First-principles data

With r²SCAN+rVV10, we obtain for cubic FeNi3(110)/cubic ScAl3(110) a work of separation of 3.66 J/m², a shortest distance across of 2.25 Å and a contact potential of 0.300 eV.

With r²SCAN+rVV10, we obtain for Mg(0001) on La2SiO5(−101) (X1 oxyorthosilicate structure) (remark: this method failed its lab check) a work of separation of 0.77 J/m², a work of adhesion (at most twice the metal's surface energy) of 0.77 J/m² and a contact angle of 80 degrees.